Calculated properties

1. TaNb2Hg6In3 (space group Cmmm, orthorhombic): PET-OMAD-S (machine-learned potential) conventional cell volume 522.6 Å³, number of atoms in the cell 24, volume per atom 21.78 Å³
2. HfZr3SnO10 (space group R3m, rhombohedral): r2SCAN meta-GGA conventional cell volume (hexagonal axes, Z = 3) 491.2 Å³